* RhHf6Sb2 in P-62m: r²SCAN intrinsic resistivity at 300 K 44.0 μΩ cm
* TcPbNa2Cl8 in P2/m: r2SCAN+rVV10 electron occupation of the 6s subshell per lead atom 2.0, band center ε_6s − E_VBM of occupied Pb states -6.41 eV, electron occupation of the 6p subshell per lead atom 1.2, electron occupation of the 4d subshell per technetium atom 5.1, band center ε_4d − E_VBM of occupied Tc states -3.61 eV, electron occupation of the 3p subshell per chlorine atom 5.5